{"compound": "PbZnSSe", "space_group": "R3m", "method": "DFT (PBE)", "conventional cell volume (hexagonal axes, 12 atoms) [Å³]": 318.9}
{"compound": "L10 FeNi", "space_group": "P4/mmm", "method": "vdW-DF-cx", "unit cell volume [Å³]": 21.61, "number of atoms in the cell": 2}
{"compound": "NaSr2LaS4", "space_group": "P2/m", "method": "DFT (PBEsol)", "unit cell volume [Å³]": 204.5, "number of formula units Z": 1}
{"compound": "delafossite PdCoO2", "method": "PET-OMat-S (machine-learned potential)", "cell volume V (hexagonal axes, Z = 3) [Å³]": 126.1}
{"compound": "tetragonal Hf5Ni3", "space_group": "P4/mmm", "method": "DFT (r2SCAN)", "unit cell volume (Z = 1) [Å³]": 137.9}
{"compound": "PdGe", "space_group": "P213", "method": "DFT (r2SCAN)", "volume of the conventional unit cell (8 atoms) [Å³]": 125.7}
{"compound": "orthorhombic Th3PS2", "space_group": "Immm", "method": "DFT (r2SCAN)", "conventional cell volume (Z = 2) [Å³]": 288.6}
{"compound": "Zr2TiCu3", "space_group": "P4/mmm", "method": "SevenNet-l3i5 (machine-learned potential)", "unit-cell volume (Z = 1) [Å³]": 99.47, "volume per atom [Å³]": 16.58}
{"compound": "La3Li3Sb4", "space_group": "I-43d", "method": "DFT (PBEsol)", "unit cell volume [Å³]": 966.7, "number of atoms in the cell": 40}
{"compound": "rhombohedral InZnAsO", "space_group": "R-3m", "method": "DFT (PBEsol)", "cell volume (hexagonal axes) [Å³]": 396.9, "number of formula units Z": 6, "volume per atom [Å³]": 16.54}
{"compound": "monoclinic KTe3", "space_group": "C2/m", "method": "DFT (r2SCAN)", "unit cell volume [Å³]": 693.0, "number of atoms in the cell": 16}
{"compound": "orthorhombic Hf3TiIr6", "space_group": "Amm2", "method": "DFT (r2SCAN)", "unit cell volume [Å³]": 329.2, "number of formula units Z": 2}
{"compound": "rhombohedral Mn2FeOsO6", "space_group": "R3", "method": "r²SCAN+U", "unit-cell volume (hexagonal axes) [Å³]": 325.2, "number of atoms in the cell": 30, "volume per atom [Å³]": 10.84}
{"compound": "tetragonal BeTe", "space_group": "P42/mnm", "method": "DFT (r2SCAN)", "volume of the unit cell [Å³]": 190.1, "number of formula units Z": 4}
{"compound": "tetragonal AlGaSb2", "space_group": "P-4m2", "method": "DFT (PBE)", "volume of the conventional unit cell [Å³]": 120.5, "number of formula units Z": 1, "volume per atom [Å³]": 30.12}
{"compound": "monoclinic Hf2Ti2N4Br3Cl", "space_group": "Pm", "method": "PBE+D3(BJ)", "conventional cell volume [Å³]": 230.5, "number of formula units Z": 1, "volume per atom [Å³]": 19.20}
{"compound": "orthorhombic NbRu", "space_group": "Cmmm", "method": "DFT (PBEsol)", "unit cell volume [Å³]": 61.66, "number of formula units Z": 2}
{"compound": "monoclinic CdGa4P4Se", "space_group": "Cm", "method": "hybrid DFT (HSE06)", "volume of the conventional unit cell [Å³]": 435.6, "number of formula units Z": 2}
{"compound": "monoclinic W10Si20N40Se3", "space_group": "C2", "method": "r²SCAN+rVV10", "cell volume (Z = 2) [Å³]": 1770, "volume per atom [Å³]": 12.12}
{"compound": "tetragonal Ca4As2O", "space_group": "I4/mmm", "method": "r²SCAN+rVV10", "volume of the unit cell (Z = 2) [Å³]": 339.1}
{"compound": "hexagonal Th5Sb3", "space_group": "P63/mcm", "method": "DFT (PBEsol)", "conventional cell volume (16 atoms) [Å³]": 471.2, "volume per atom [Å³]": 29.45}
{"compound": "Ti2NbN4", "space_group": "Cmmm", "method": "DFT (PBEsol)", "unit-cell volume (Z = 2) [Å³]": 149.7}
{"compound": "tetragonal ordered AlAs0.8Sb0.2", "space_group": "I-4m2", "method": "hybrid DFT (HSE06)", "unit cell volume (20 atoms) [Å³]": 482.7}
{"compound": "orthorhombic SrSnSe2", "space_group": "Pmc21", "method": "DFT (r2SCAN)", "unit cell volume (8 atoms) [Å³]": 241.6}